When Li2ZnCl4 in I-42m is calculated with r2SCAN+rVV10, the magnetic moment per atom is 0.0 Bohr magnetons per atom.
We ran r2SCAN+rVV10 on RbAuCl3 in I4/mmm and found that its mass per unit volume is 4.61 g/cc, its formation energy ΔE_cp relative to the most competing phases is 1 meV per atom and its cohesion energy is 2.97 eV atom⁻¹.
We ran r²SCAN on IrBeGe in Pnma and found that its mass per unit volume is 11.78 g/cc, its formation energy ΔE_cp relative to the most competing phases is 70 meV per atom, its cohesion energy is 5.30 eV atom⁻¹ and its density of states at the Fermi level is 0.21 per eV per atom.
When carborundum (SiC) in P3m1 is calculated with GGA-PBEsol, the directionally averaged hole effective mass (harmonic mean) is 0.567 mₑ. As measured, SiC (phase not stated) has a hole mass of 1 m_e (mean value).
We ran GGA-PBEsol on In2PN in P-4m2 and found that its polycrystalline shear modulus in the Voigt-Reuss-Hill approximation is 35.23 GPa, its modulus of elasticity (Hill average) is 93.62 GPa, its highest phonon frequency at q = 0 for the cell used in the calculation is 453.5 1/cm, its InP–InN mixing energy (F-43m endmembers as reference) is 144.8 meV per atom, its ν_H is 0.329 and its longitudinal wave speed c_L in a polycrystal is 4.925 km/s.
We ran Boltzmann equation in PET-MAD, on a structure that the potential relaxed and DFT didn't on RbMg2BiTe in I4mm (temperature: 300) and found that its average phonon thermal conductivity at 300 K from Boltzmann transport with an ML potential is 1.23 W/(m·K), its lattice thermal conductivity along the most conductive direction at 300 K from the Boltzmann transport equation with a machine-learned potential is 1.63 W/(m·K), its phonon thermal conductivity κ_ph in the direction where it is lowest, from the Boltzmann equation with an ML potential at 300 K is 0.43 W/(m·K), its highest-to-lowest directional ratio of lattice thermal conductivity κ_l at 300 K obtained by solving the BTE with a machine learning potential (MLP) is 3.84, its isotopically pure mean κ_L at 300 K (MLIP, BTE) is 1.27 W/(m·K) and its average phonon linewidth-to-frequency ratio at 300 K from the Boltzmann transport equation with a machine-learned interatomic potential is 3.3 %.
We ran GGA-PBEsol on Y2RhH2 in I4/mmm and found that its E_f is -0.7 eV atom⁻¹.
We ran GW (G₀W₀@PBE) on sinoite (disilicon dinitride oxide) (under uniaxial strain of +2% in the [001] direction) and found that its calculated band-gap energy is 6.9 eV.
When a 2D form of orthorhombic thallium monoiodide (1 ML) is calculated with rev-vdW-DF2, the energy of cleavage is 0.3 J/m^2.
When SrMo2O4 in Cmcm is calculated with r2SCAN+U, the E_f is -2.3 eV atom⁻¹.
We ran GGA-PBEsol on ordered Ga0.5Al0.5P in P-4m2 and found that its a is 3.859 angstrom, its cell parameter along the c axis is 10.90 angstrom, its mass per unit volume is 3.246 g/cc and its average distance from each atom to its closest neighbor is 2.361 angstrom.
We ran r2SCAN+U on NaFe2F6 in P2 and found that its mass per unit volume is 3.68 g/cc and its formation energy ΔE_cp relative to the most competing phases is 13 meV per atom.
When SrCrO2 in P4/mmm (transition: Néel) is calculated with r2SCAN+U fit to orders, Monte Carlo, the Néel temperature T_N from a fit to the energies of magnetic orderings is 544 K.
We ran r²SCAN on Ca2MgIr2 in Immm and found that its volume per atom is 21 Å³/atom.
We ran r2SCAN+D4 on Ga2GeSe4 in R-3m and found that its volume per atom is 25 Å³/atom.
When D022-TiGa3 is calculated with DFT-LDA, the density of states within about 0.2 eV of the Fermi energy is 0.361 states/eV per atom and the mean Fermi velocity ⟨v_F⟩ is 5.487 10⁵ m/s.
When Ba2ZrGe2O8 in P4bm is calculated with r²SCAN, the mass per unit volume is 4.94 g/cc, the formation energy ΔE_cp relative to the most competing phases is 58 meV per atom and the cohesion energy is 5.83 eV atom⁻¹.
When La3BiO4I4 in Pmm2 is calculated with r²SCAN, the mass per unit volume is 6.10 g/cc, the formation energy ΔE_cp relative to the most competing phases is 6 meV per atom and the cohesion energy is 5.09 eV atom⁻¹.
When Sc2ZnPb (110) in P4/mmm (4.9 Å thick film) is calculated with DFT-LDA (remark: doubtful: it includes the strain energy of another functional's geometry), the surface energy per unit area is 1.1 J/m^2.
We ran r²SCAN on LaAu in Cmcm and found that its mass per unit volume is 10.06 g/cc, its formation energy ΔE_cp relative to the most competing phases is -78 meV per atom, its cohesion energy is 4.58 eV atom⁻¹ and its density of states at the Fermi level is 0.63 per eV per atom.
When Cs2AgLuCl6 in Fm-3m is calculated with HSE, the calculated band-gap energy is 5.2 eV.
We ran r²SCAN on TiTcSi4 in P4/mmm and found that its electrical resistivity of a square nanowire 8 nm wide at 300 K (r2SCAN) is 30.2 uOhm cm.
We ran r²SCAN on EuPtN in P4_2/mmc and found that its magnetic moment per atom is 2.3 Bohr magnetons per atom.
When ZnMnWBr7 in C2/m is calculated with r2SCAN+U+rVV10, the volume per atom is 29 Å³/atom.
When half-Heusler MnCoSb in F-43m is calculated with GGA-PBE, the volume per atom is 16 Å³/atom.
When YPt3S4 (310) in Pm-3n is calculated with r2SCAN+rVV10, the surface energy per unit area is 1.0 J/m^2.
We ran PBE+U on LiNi2MnO4 in P1 and found that its magnetic moment per atom is 0.5 Bohr magnetons per atom.
When NbRuPtCu in P4mm (fixed NbRuPtAl cell) is calculated with GGA-PBEsol, the average distance from each atom to its closest neighbor is 2.643 angstrom and the avg. NN distance at the Cu site (12 neighbors) is 2.728 angstrom.
When a 2D form of MoSTe in P-3m1 (thickness of 5 layers) is calculated with PBE+D3(BJ), the energy of cleavage is 0.6 J/m^2.
We ran optB86b-vdW on C15 CaIr2 in Fd-3m and found that its volume per atom is 18 Å³/atom.
We ran GGA-PBEsol on NaTl-type NaIn ((001)-plane biaxial strain: -1.2%) and found that its mass per unit volume is 4.720 g/cc, its average distance from each atom to its closest neighbor is 3.158 angstrom, its minimum first-shell distance around In is 3.158 angstrom, its maximum first-shell In–neighbour separation r_max is 3.158 angstrom and its strain perpendicular to the (001) plane is 1.647 %. Experiment gives unstrained NaIn (B32, Fd-3m) a density of 4.7 g/cm³.
When LiMgH3 in Pna21 is calculated with r2SCAN, for one domain at 0 K, the magnitude of d_33 along [001] is 4.3 pC/N.